Calculated properties

| Compound | Space group | Case | experiment | Method | Remark | Result |
|---|---|---|---|---|---|---|
| CaPS3 | R-3 | - | - | HSE06+BSE | - | binding energy of the lowest direct exciton 0.591 eV; refractive index at 589 nm with excitons 2.394 |
| BaF2 | P4/nmm | - | BaF2 (CaF2 structure, Fm-3m): refractive index 1.474 (at 589 nm) | HSE06+BSE | - | binding energy of the lowest direct exciton 1.164 eV; energy of the lowest bright exciton 7.316 eV; refractive index at 589 nm with excitons 1.641 |
| rhombohedral InCaI<sub>3</sub> | R3m, rhombohedral | - | - | G0W0+BSE | - | binding energy of the lowest direct exciton 0.668 eV; energy of the lowest bright exciton 4.824 eV; refractive index at 589 nm with excitons 2.047 |
| HfGeO4 | I-4m2 | - | - | HSE06+BSE | - | binding energy of the lowest direct exciton 0.696 eV; energy of the lowest bright exciton 4.545 eV; refractive index at 589 nm with excitons 2.031 |
| monoclinic HfO<sub>2</sub> | C2/m, monoclinic | at the lattice parameters of TiO<sub>2</sub> | unstrained HfO2 (phase not stated): refractive index 1.95 (infrared) | HSE06+BSE | - | binding energy of the lowest direct exciton 0.679 eV; refractive index at 589 nm with excitons 2.068 |
| Rb2AsF5 | I4mm | - | - | G0W0+BSE | - | binding energy of the lowest direct exciton 2.511 eV; energy of the lowest bright exciton 5.742 eV; refractive index at 589 nm with excitons 1.498 |
| beta-Si<sub>3</sub>N<sub>4</sub> | - | +1.5% equibiaxial strain in (0001), other strain components zero | Si3N4 (β, P63/m): refractive index 2.05 (at 589 nm, least principal value, depends strongly on additives or impurities); unstrained Si3N4 (γ, spinel, Fd-3m): exciton binding energy 0.65 eV (approximate) | HSE06+BSE | - | binding energy of the lowest direct exciton 0.426 eV; refractive index at 589 nm with excitons 2.066 |
| MgLi2SiS4 | I-42m | - | - | HSE06+BSE | - | binding energy of the lowest direct exciton 0.733 eV; reflectance at 589 nm 14.16 %; refractive index at 589 nm 2.207 |
| C2H2N2O | Pnma | - | - | HSE06+BSE | - | binding energy of the lowest direct exciton 3.343 eV; energy of the lowest bright exciton 3.820 eV |
| tetragonal Lu<sub>2</sub>SbPO<sub>8</sub> | P-42m, tetragonal | - | - | HSE06+BSE | doubtful | binding energy of the lowest direct exciton 1.141 eV; energy of the lowest bright exciton 3.587 eV; refractive index at 589 nm with excitons 2.003 |
| orthorhombic MnLiO<sub>4</sub> | Cmcm, orthorhombic | - | - | HSE06+BSE | - | binding energy of the lowest direct exciton 2.445 eV |
| monoclinic HfCs<sub>2</sub>F<sub>4</sub>Br<sub>2</sub> | C2/m, monoclinic | - | - | HSE06+BSE | - | binding energy of the lowest direct exciton 1.993 eV; energy of the lowest bright exciton 4.670 eV; refractive index at 589 nm with excitons 1.720 |
| Ca2UP2O10 | C2/m | - | - | HSE06+BSE | doubtful | binding energy of the lowest direct exciton 2.512 eV; energy of the lowest bright exciton 3.175 eV |
| cubic YK<sub>2</sub>O<sub>6</sub>I | Fm-3m, cubic | +3% equibiaxial strain in (001), other strain components zero | - | HSE06+BSE | - | binding energy of the lowest direct exciton 1.302 eV; refractive index at 589 nm with excitons 1.944 |
| ZrHfO<sub>4</sub> | Cmmm, orthorhombic | (100) biaxial strain, ε = +0.5% | - | HSE06+BSE | - | binding energy of the lowest direct exciton 0.435 eV; refractive index at 589 nm with excitons 2.213 |
| hexagonal HfSiO<sub>4</sub> | P6<sub>3</sub>mc, hexagonal | - | - | G0W0+BSE | - | binding energy of the lowest direct exciton 1.298 eV; refractive index at 589 nm with excitons 1.559 |